TiRuP (space group P-62m) | DFT-PBE | volume of the unit cell (Z = 3) 124.5 Å³
SrAuBi (space group I41md) | DFT-r2SCAN | volume of the unit cell 371.9 Å³ | number of formula units Z 4
Li2SnF6 (space group P-31m) | DFT-PBEsol | unit-cell volume 99.33 Å³ | number of formula units Z 1
Ti2Ni3Ir3 (space group P4mm) | r2SCAN+rVV10 | unit cell volume 102.9 Å³ | number of atoms in the cell 8
EuRh2As2 (space group I4/mmm) | DFT-PBEsol | cell volume V (Z = 2) 179.4 Å³
RhAl2 (space group P4/mmm) | DFT-PBEsol | unit-cell volume (Z = 1) 49.70 Å³
Nb3Au (space group Pm-3m) | DFT-r2SCAN | unit cell volume 70.72 Å³ | number of formula units Z 1
Ru3Ir (space group R-3m) | DFT-r2SCAN | unit cell volume (hexagonal axes, Z = 18) 985.0 Å³